According to r2SCAN + spin-orbit coupling, Rb4Tc6S13 [No. 15] has a SOC-corrected r2SCAN band gap of 1.16 eV.
At the r²SCAN level, MgZrPt2Bi2 [No. 122] shows an electronic density of states at the Fermi level N(EF) of 0.027 per eV per atom.
At the r²SCAN level, Ti3IrSe6 [No. 148] shows an imaginary part of the interband dielectric function at 3 eV of 9.4 and an imaginary part of the interband dielectric function at 5 eV of 8.4.
According to r2SCAN+rVV10, Ba2HI2Cl [No. 115] has an electron effective mass m* of 0.53 m_e.
According to r²SCAN, PuCoGa [P-62m] has an electronic density of states at the Fermi level N(EF) of 1.06 per eV per atom.
According to HSE12s, Au3Cu [Pmmn] has a DOS within ~0.2 eV of EF of 0.232 states/eV per atom.
At the HSE level, a pair made of Se substituting for P and Sn substituting for In (Se_P–Sn_In) in zinc-blende indium monophosphide shows an association energy (energy cost of separating the pair) for Se_P^{+} + Sn_In^{+} -> (Se_P-Sn_In)^{2+} of -0.53 eV, an association energy (energy cost of separating the pair) for Se_P^{+} + Sn_In^{+} + e⁻ -> (Se_P-Sn_In)^{+} of -0.42 eV and an association energy (energy cost of separating the pair) for Se_P^{+} + Sn_In^{+} + 2 e⁻ -> (Se_P-Sn_In)^{0} of -0.34 eV.
According to r²SCAN, CaGa2Se2Te2 [No. 66] has a formation energy from the elements of -0.97 eV per atom.